{"formula": "CsCu2TaS4", "sg": "Ama2", "xc": "r2SCAN+rVV10", "total magnetic moment [μB/formula unit]": 0.00}
{"formula": "antiperovskite Mn3PdN", "sg": "Pm-3m, no. 221", "xc": "r2SCAN", "remark": "not the ground state", "total magnetic moment [μB/formula unit]": 11.38}
{"formula": "FeMoO3", "sg": "R32, no. 155", "xc": "r2SCAN+U", "total magnetic moment [μB/formula unit]": 0.00}
{"formula": "ScMnNiP2", "sg": "I-4m2", "xc": "r2SCAN", "total magnetic moment [μB/formula unit]": 0.00}
{"formula": "K4BaP2", "sg": "R-3m, no. 166", "xc": "r2SCAN", "total magnetic moment [μB/formula unit]": 0.00}
{"formula": "Lu2Bi2Ti3O12", "sg": "P21/c", "xc": "r2SCAN+U", "total magnetic moment [μB/formula unit]": 0.00}
{"formula": "LuScRuAu", "sg": "P4/nmm", "xc": "PBEsol", "total magnetic moment [μB/formula unit]": 0.00}
{"formula": "MnGaSe2I", "sg": "P2/m, no. 10", "xc": "r2SCAN", "total magnetic moment [μB/formula unit]": 0.00}
{"formula": "AsTe3", "sg": "R-3m", "xc": "r2SCAN+rVV10", "total magnetic moment [μB/formula unit]": 0.00}
{"formula": "Sr2PtO4", "sg": "Pbca", "xc": "r2SCAN", "total magnetic moment [μB/formula unit]": 0.00}
{"formula": "Ti7V8SiO28", "sg": "P1, no. 1", "xc": "r2SCAN+U", "remark": "the magnetic order is undecided", "total magnetic moment [μB/formula unit]": 0.00}
{"formula": "AsCl5", "sg": "Pmmn, no. 59", "xc": "r2SCANh", "total magnetic moment [μB/formula unit]": 0.00}
{"formula": "rock-salt CaS", "sg": "Fm-3m, no. 225", "xc": "HSE06+D3", "total magnetic moment [μB/formula unit]": 0.00}
{"formula": "LaLu7Ir8", "sg": "P4/mmm", "xc": "r2SCAN", "total magnetic moment [μB/formula unit]": 0.00}
{"formula": "NdNiSb2", "sg": "P4/nmm, no. 129", "xc": "mBEEF", "remark": "other calculations of this phase find no net moment", "total magnetic moment [μB/formula unit]": 3.57}
{"formula": "GdLa2O3", "sg": "P-3m1", "xc": "PBEsol", "remark": "other calculations of this phase find no net moment", "total magnetic moment [μB/formula unit]": 6.64}